{"formula": "AuBa2InO4", "sg": "P4/mmm, tetragonal", "xc": "PBEsol", "unit-cell volume (Z = 1) [Å³]": 145.7}
{"formula": "Sr2HfMnO6", "sg": "I4/m", "xc": "PET-OMat-S (machine-learned potential)", "volume of the conventional unit cell (20 atoms) [Å³]": 252.0}